DFT results

| crystal | symmetry | functional | result |
|---|---|---|---|
| AcCoC$_{2}$ | Amm2, no. 38 | DFT (r2SCAN) | average QTAIM charge of Ac 1.80 e; average QTAIM charge of Co 0.10 e; average QTAIM charge of C -0.95 e |
| C$_{3}$H$_{7}$Br$_{2}$NO$_{2}$Pb | P2$_{1}$/c, no. 14 | r²SCAN+rVV10 | average QTAIM charge of N -1.14 e; average QTAIM charge of H 0.25 e; average QTAIM charge of Pb 1.33 e; average QTAIM charge of C 0.65 e; average QTAIM charge of O -1.28 e; average QTAIM charge of Br -0.67 e |
| AuCdSb | F$\bar{4}$3m, no. 216 | DFT (r2SCAN) | average QTAIM charge of Au -0.74 e; average QTAIM charge of Cd 0.58 e; average QTAIM charge of Sb 0.16 e |
| Ra$_{2}$OsO$_{5}$(OH) | Cm, no. 8 | DFT (r2SCAN) | average QTAIM charge of Ra 1.69 e; average QTAIM charge of Os 2.69 e; average QTAIM charge of O -1.10 e; average QTAIM charge of H 0.56 e |
| FeAl2Se4 | I-4 | DFT (r2SCAN) | average QTAIM charge of Fe 0.98 e; average QTAIM charge of Al 2.22 e; average QTAIM charge of Se -1.35 e |
| Y$_{3}$Ag$_{4}$Si$_{4}$ | Immm, no. 71 | DFT (r2SCAN) | average QTAIM charge of Y 1.75 e; average QTAIM charge of Ag -0.72 e; average QTAIM charge of Si -0.59 e |
| PdAu$_{6}$Zn$_{2}$ | C2/m, no. 12 | DFT (r2SCAN) | average QTAIM charge of Pd 0.06 e; average QTAIM charge of Au -0.22 e; average QTAIM charge of Zn 0.62 e |
| AgAl$_{6}$ | R$\bar{3}$, no. 148 | DFT (r2SCAN) | average QTAIM charge of Ag -1.06 e; average QTAIM charge of Al 0.18 e |
| Sc$_{5}$Ga$_{2}$Sb | I4/mcm, no. 140 | DFT (r2SCAN) | average QTAIM charge of Sc 1.31 e; average QTAIM charge of Ga -2.04 e; average QTAIM charge of Sb -2.24 e |
| Y$_{2}$Ni$_{3}$IrP$_{4}$ | P$\bar{4}$m2, no. 115 | DFT (r2SCAN) | average QTAIM charge of Y 1.77 e; average QTAIM charge of Ni -0.10 e; average QTAIM charge of Ir -0.76 e; average QTAIM charge of P -0.63 e |
| CuAu12Al6 | R-3 | DFT (r2SCAN) | average QTAIM charge of Cu 0.33 e; average QTAIM charge of Au -0.99 e; average QTAIM charge of Al 1.92 e |
| Sc$_{6}$NiRu$_{2}$ | Fmmm, no. 69 | DFT (r2SCAN) | average QTAIM charge of Sc 1.23 e; average QTAIM charge of Ni -2.06 e; average QTAIM charge of Ru -2.66 e |
| Pr$_{5}$Ru$_{19}$P$_{12}$ | P$\bar{6}$2m, no. 189 | DFT (r2SCAN) | average QTAIM charge of Pr 1.59 e; average QTAIM charge of Ru -0.15 e; average QTAIM charge of P -0.42 e |
| La$_{6}$YS$_{8}$ | Fm$\bar{3}$m, no. 225 | r²SCAN+rVV10 | average QTAIM charge of La 1.66 e; average QTAIM charge of Y 1.93 e; average QTAIM charge of S -1.49 e |
| MoMnIrGe | F$\bar{4}$3m, no. 216 | DFT (r2SCAN) | average QTAIM charge of Mo 0.38 e; average QTAIM charge of Mn 0.66 e; average QTAIM charge of Ir -1.17 e; average QTAIM charge of Ge 0.13 e |
| Rb$_{2}$KZnCl$_{5}$ | I4/mcm, no. 140 | r²SCAN+rVV10 | average QTAIM charge of Rb 0.85 e; average QTAIM charge of K 0.90 e; average QTAIM charge of Zn 1.15 e; average QTAIM charge of Cl -0.75 e |
| MnIrBr6 | P-31m | r²SCAN+U+rVV10 | average QTAIM charge of Mn 1.37 e; average QTAIM charge of Ir 0.74 e; average QTAIM charge of Br -0.35 e |
| HfTe3 | P21/m | r²SCAN+rVV10 | average QTAIM charge of Hf 1.76 e; average QTAIM charge of Te -0.59 e |
| YVSbO$_{6}$ | Cc, no. 9 | r²SCAN+U | average QTAIM charge of Y 2.35 e; average QTAIM charge of V 2.24 e; average QTAIM charge of Sb 3.06 e; average QTAIM charge of O -1.28 e |
| LaRh$_{2}$Sb$_{2}$ | P4/nmm, no. 129 | DFT (r2SCAN) | average QTAIM charge of La 1.59 e; average QTAIM charge of Rh -0.82 e; average QTAIM charge of Sb 0.02 e |
| Sr$_{3}$In$_{2}$Ga$_{9}$ | Immm, no. 71 | DFT (r2SCAN) | average QTAIM charge of Sr 1.33 e; average QTAIM charge of In -0.15 e; average QTAIM charge of Ga -0.41 e |
| GdNi$_{4}$Si | Cmmm, no. 65 | DFT (r2SCAN) | average QTAIM charge of Gd 1.56 e; average QTAIM charge of Ni -0.41 e; average QTAIM charge of Si 0.06 e |
| YMg2Pd4In | R-3m | DFT (r2SCAN) | average QTAIM charge of Y 1.70 e; average QTAIM charge of Mg 1.57 e; average QTAIM charge of Pd -1.31 e; average QTAIM charge of In 0.41 e |
| C20H8CoN6S8 | P-1 | r²SCAN+rVV10 | average QTAIM charge of Co 0.71 e; average QTAIM charge of C 0.13 e; average QTAIM charge of N -1.30 e; average QTAIM charge of H 0.11 e; average QTAIM charge of S 0.45 e |